full-Heusler MnCo2Si
functional: SevenNet-0 (machine-learned potential)
G_VRH: 43.38 GPa
isotropic Young's modulus in the Voigt–Reuss–Hill (VRH) scheme: 121.3 GPa
elastic stiffness constant C11: 212.8 GPa
elastic stiffness constant C12: 191.7 GPa
elastic stiffness constant C44: 99.67 GPa
polycrystalline Poisson's ratio ν (Hill average): 0.398

V3Se2S2 (#8)
functional: MACE-MPA-0 (machine-learned potential)
G_VRH: 52.70 GPa
isotropic Young's modulus in the Voigt–Reuss–Hill (VRH) scheme: 125.2 GPa
highest zone-center phonon frequency of the computed cell: 328.8 1/cm
energy relative to the composition-weighted average of V3Se4 and V3S4 in their C2/m forms: 24.28 meV/atom
polycrystalline Poisson's ratio ν (Hill average): 0.187
longitudinal wave speed cL in a polycrystal: 5.087 km/s

HfTiAsP (#164)
functional: PET-MAD-S 1.6 (machine-learned potential)
G_VRH: 82.44 GPa
isotropic Young's modulus in the Voigt–Reuss–Hill (VRH) scheme: 203.9 GPa
elastic stiffness constant C11: 211.3 GPa
elastic stiffness constant C12: 73.78 GPa
elastic stiffness constant C13: 95.61 GPa
elastic stiffness constant C33: 211.4 GPa

AgAlO2 (#166), in the unit cell of AgGaO2
functional: DFT (PBEsol)
G_VRH: 60.03 GPa
isotropic Young's modulus in the Voigt–Reuss–Hill (VRH) scheme: 153.6 GPa
elastic stiffness constant C11: 213.0 GPa
elastic stiffness constant C12: 53.99 GPa
elastic stiffness constant C13: 41.09 GPa

PtCoAl (P-62m)
functional: MACE-MPA-0 (machine-learned potential)
G_VRH: 42.76 GPa
isotropic Young's modulus in the Voigt–Reuss–Hill (VRH) scheme: 117.9 GPa
structural energy difference relative to the C2/m form: 145.3 meV/atom
polycrystalline Poisson's ratio ν (Hill average): 0.379
longitudinal wave speed cL in a polycrystal: 4.376 km/s
aggregate shear-wave velocity VS: 1.933 km/s

RbHg2InSe4 (#23)
functional: DFT (PBEsol)
G_VRH: 9.32 GPa
isotropic Young's modulus in the Voigt–Reuss–Hill (VRH) scheme: 23.81 GPa
polycrystalline Poisson's ratio ν (Hill average): 0.278
longitudinal wave speed cL in a polycrystal: 2.227 km/s
aggregate shear-wave velocity VS: 1.235 km/s

LaAg2AlPb (#107), SL with (m, n) = (1, 1)
functional: PET-OMat-S (machine-learned potential)
G_VRH: 24.42 GPa
isotropic Young's modulus in the Voigt–Reuss–Hill (VRH) scheme: 64.84 GPa
highest zone-center phonon frequency of the computed cell: 271.8 1/cm
polycrystalline Poisson's ratio ν (Hill average): 0.328
longitudinal wave speed cL in a polycrystal: 3.426 km/s
aggregate shear-wave velocity VS: 1.734 km/s

KMgCl3 (Pm-3m)
functional: DFT (PBEsol)
G_VRH: 19.94 GPa
isotropic Young's modulus in the Voigt–Reuss–Hill (VRH) scheme: 50.19 GPa
elastic stiffness constant C11: 65.84 GPa
elastic stiffness constant C12: 18.96 GPa
elastic stiffness constant C44: 17.90 GPa

MnCo3Ni12 (P4/mmm)
functional: MEAM (force field)
G_VRH: 88.03 GPa
isotropic Young's modulus in the Voigt–Reuss–Hill (VRH) scheme: 228.9 GPa
elastic stiffness constant C11: 264.7 GPa
elastic stiffness constant C12: 153.7 GPa
elastic stiffness constant C13: 154.1 GPa
elastic stiffness constant C33: 264.3 GPa

Co2In2Cu (#160)
functional: MACE-MPA-0 (machine-learned potential)
G_VRH: 24.44 GPa
isotropic Young's modulus in the Voigt–Reuss–Hill (VRH) scheme: 67.53 GPa
elastic stiffness constant C11: 118.2 GPa
elastic stiffness constant C12: 80.14 GPa
elastic stiffness constant C13: 75.34 GPa
elastic stiffness constant C33: 166.3 GPa

Hf2GaP (Cmcm)
functional: PET-OMat-S (machine-learned potential)
G_VRH: 66.34 GPa
isotropic Young's modulus in the Voigt–Reuss–Hill (VRH) scheme: 170.1 GPa
polycrystalline Poisson's ratio ν (Hill average): 0.282
longitudinal wave speed cL in a polycrystal: 4.596 km/s
aggregate shear-wave velocity VS: 2.534 km/s
Debye temperature from elastic constants: 318.5 K

CaZrO3 (#161)
functional: PET-OMAD-S (machine-learned potential)
G_VRH: 71.67 GPa
isotropic Young's modulus in the Voigt–Reuss–Hill (VRH) scheme: 184.8 GPa
elastic stiffness constant C11: 273.5 GPa
elastic stiffness constant C12: 122.0 GPa
elastic stiffness constant C13: 95.75 GPa
elastic stiffness constant C33: 181.0 GPa
expt.: CaZrO3 (Pnma): Young's modulus = 180 GPa (ceramic)